Simulation summary

a-ZrO₂, interstitial Cl by DFT-HSE06 (remark: this method missed its lab check; a learned potential made the glass; only 2 of 6 sites gave a value) -> standard deviation over sites of the vertical level above valence band (charge -1 to 0) 0.03 eV
amorphous TiO2, Y on Ti's site by DFT-HSE06 (remark: this method missed its lab check; a learned potential made the glass) -> standard deviation over sites of the vertical level above valence band (charge 0 to -1) 0.18 eV
a-LaAlO₃, Nb incorporated on the Al site by DFT-HSE06 (remark: this method missed its lab check; a learned potential made the glass) -> standard deviation over sites of the vertical level above valence band (charge +2 to +1) 0.30 eV, standard deviation over sites of the vertical level above valence band (charge +1 to +2) 0.42 eV, standard deviation over sites of the vertical level above valence band (charge 0 to +1) 0.32 eV, standard deviation over sites of the vertical level above valence band (charge -1 to 0) 0.49 eV
a-SiN₁.₃₃₃, interstitial Ni by DFT-HSE06 (remark: this method missed its lab check in oxides; a learned potential made the glass) -> standard deviation over sites of the vertical level above valence band (charge +2 to +1) 0.30 eV, standard deviation over sites of the vertical level above valence band (charge +1 to +2) 0.29 eV, standard deviation over sites of the vertical level above valence band (charge 0 to +1) 0.56 eV
amorphous MgAl2O4, C on O's site by DFT-HSE06 (remark: this method missed its lab check; a learned potential made the glass; often inside a band) -> standard deviation over sites of the vertical level above valence band (charge -1 to -2) 0.42 eV
a-InGaZnO₄, Re incorporated on the Ga site by DFT-HSE06 (remark: this method missed its lab check; a learned potential made the glass; often inside a band) -> standard deviation over sites of the vertical level above valence band (charge +3 to +2) 0.16 eV
amorphous SiO2, Fe on Si's site by DFT-HSE06 (remark: this method missed its lab check; a learned potential made the glass; HSE06 spreads holes too much in silica) -> standard deviation over sites of the vertical level above valence band (charge +1 to 0) 0.16 eV, standard deviation over sites of the vertical level above valence band (charge 0 to -1) 0.29 eV, standard deviation over sites of the vertical level above valence band (charge -1 to 0) 0.12 eV, standard deviation over sites of the vertical level above valence band (charge -2 to -1) 0.34 eV
a-GeO₂, Co incorporated on the Ge site by DFT-HSE06 (remark: this method missed its lab check; a learned potential made the glass; often inside a band) -> standard deviation over sites of the vertical level above valence band (charge 0 to +1) 0.06 eV, standard deviation over sites of the vertical level above valence band (charge -1 to -2) 0.19 eV